DFT-r2SCAN gives Cu₈Sc (No. 139) a Sc-site Vzz of -2.61 ×10²¹ V/m², an EFG asymmetry (Sc) of 0.00, a Sc quadrupolar coupling constant CQ (absolute value) of 13.9 MHz and a highest-frequency Sc NQR line of 2.97 MHz.
r2SCAN+rVV10 gives amorphous (In₂O₃)₀.₄₁₂(Ga₂O₃)₀.₂₆₉(MgO)₀.₂₀₂(ZnO)₀.₁₁₈ (remark: a learned potential made the glass) a mass density of 6.00 g/cc.
PBEsol+DMFT predicts that L12 TaCo3 (Pm-3m) has a long-time d-shell moment in the paramagnet (maximum over sites) of 0.218 μB, a largest instantaneous d-shell moment m_inst of 1.440 μB and a quasiparticle mass renormalisation of 1.476.
DFT-r2SCAN predicts that Mo₂ZnBaO₈ (No. 164) has a mean Bader charge on barium atoms of 1.68 e, a mean Bader charge on zinc atoms of 1.49 e, a mean Bader charge on molybdenum atoms of 2.71 e and a mean Bader charge on oxygen atoms of -1.07 e.
DFT-r2SCAN gives Sc2Pd2Au (P4/mbm) a 3d orbital population per Sc atom (occupied states) of 1.7, an occupied Sc 3d band centre relative to EF of -2.58 eV, a 4d orbital population per Pd atom (occupied states) of 9.3, an occupied Pd 4d band centre relative to EF of -3.70 eV, a 5d orbital population per Au atom (occupied states) of 9.7 and an occupied Au 5d band centre relative to EF of -4.59 eV.
DFT-r2SCAN predicts that ScTlS₂ (No. 194) (evaluated at temperature T = 300 K) has a median vg (heat carriers, lowest-κ direction) of 2.2 km/s and a median phonon scattering time for heat-carrying modes in the direction of poorest heat conduction of 17 ps.
r2SCAN+SOC predicts that FrAu3S2 (P-3m1) (on the lattice of FrAg3S2) has a calculated energy band gap of 1.7 eV.
MACE-MPA-0 (machine-learned potential) gives Zr₄AsSe₅ (No. 12) a heat of formation of -1.3 eV atom⁻¹.
DFT-r2SCAN predicts that Ti2GaC MAX phase (P63/mmc) has an αa (300 K) of 7.4 ppm/K, a thermal expansion coefficient along the b axis at 300 K of 7.4 ppm/K and an axial thermal expansivity αc at 300 K of 7.7 ppm/K.
r2SCAN+rVV10 predicts that a cubic ZrO₂ (110)/cubic InSb (110) junction, lattice match 2 has a work of separation W_sep of 0.800 J m⁻², a d_min (film–substrate) of 2.06 Å and an interfacial dipole shift of -1.24 eV.
r2SCAN+rVV10 predicts that C₂H₈AgN₂O₄Re (No. 2) has a stiffness matrix element C24 of -2.1 GPa, a stiffness matrix element C25 of 1.9 GPa, a stiffness matrix element C26 of 3.5 GPa, a stiffness matrix element C34 of -6.3 GPa, a stiffness matrix element C35 of -0.6 GPa and a stiffness matrix element C36 of 1.5 GPa.
r2SCAN with HSE06 band edges gives a Mn-for-Sb substitution in LaBa₂SbO₆ (No. 148) a zero-phonon transition energy for hole capture by the q = -2 defect of 4.09 eV, a relaxation energy E_rel (hole capture, initial charge -2) of 1.20 eV, an average phonon energy for hole capture in charge state -2 of 58 meV, a S (Huang–Rhys, lower bound) for h⁺ capture at q = -2 of 20.6 and an emission maximum assuming radiative hole capture by a center of charge -2 of 2.89 eV.